DFT results

formula, symmetry, theory, result
ordered MgSn0.5Si0.5O3, Cm, r2SCAN, unit cell volume 231.6 Å³; number of atoms in the cell 20
LaCrAsO, P4/nmm, r2SCAN, unit cell volume (8 atoms) 151.2 Å³
NaHf5Ta3Sb4S24, P312, r2SCAN, volume of the conventional unit cell (37 atoms) 927.2 Å³; volume per atom 25.06 Å³
Cu2PdBr8, C2/m, r²SCAN+U+rVV10, unit cell volume (22 atoms) 631.2 Å³
Ag8Se, I4/mmm, r2SCAN, unit cell volume 320.4 Å³; number of atoms in the cell 18
V5Pt, Cmmm, HISS, unit cell volume (12 atoms) 157.4 Å³
Ca2Zn3SSe4, R3m, OFR2, "conventional cell volume (hexagonal axes, Z = 3) 771.1 Å³"
W (tungsten), Pm-3n, r2SCAN, cell volume (8 atoms) 129.1 Å³; volume per atom 16.14 Å³
Hf2ZrTiCl12, P-31m, LDA, unit cell volume 379.1 Å³; number of formula units Z 1
HfZrS6, Pm, r²SCAN+rVV10, volume of the conventional unit cell 165.4 Å³; number of formula units Z 1
HfZrCN, P3m1, PW91, unit cell volume 49.57 Å³; number of atoms in the cell 4
Ga2NAs, P3m1, PBE, cell volume (4 atoms) 69.57 Å³
Sc2PdCu, Fm-3m, PET-OMAD-S (machine-learned potential), volume of the conventional unit cell 272.1 Å³; number of atoms in the cell 16
CaHg2Al2, I4/mmm, r2SCAN, cell volume 220.9 Å³; number of atoms in the cell 10
Zn2TaN3, Cmc2_1, AM05, unit cell volume (24 atoms) 300.0 Å³; volume per atom 12.50 Å³
LiSbCr4O8, Imm2, PW91, unit cell volume 318.2 Å³; number of formula units Z 2; volume per atom 11.36 Å³
Cd3SeS2, Cmc2_1, r2SCAN, unit-cell volume (24 atoms) 637.7 Å³
BaZrAs2O8, P-3, HSE06, conventional cell volume 194.1 Å³; number of formula units Z 1
AlO2H, P6_3/mmc, r2SCAN, conventional cell volume 121.9 Å³; number of atoms in the cell 16
EuFeCoP2, I-4m2, PBEsol, cell volume V (10 atoms) 145.8 Å³
CdHg2SeTe2, P3m1, HSE06, conventional cell volume (6 atoms) 200.2 Å³
Nb6C3N, R3, r2SCAN, unit cell volume (hexagonal axes) 385.5 Å³; number of formula units Z 3; volume per atom 12.85 Å³
PuB12 (plutonium dodecaboride), Fm-3m, r2SCAN, conventional cell volume (52 atoms) 417.1 Å³
sulvanite copper niobium sulfide, -, OFR2, cell volume V (8 atoms) 160.7 Å³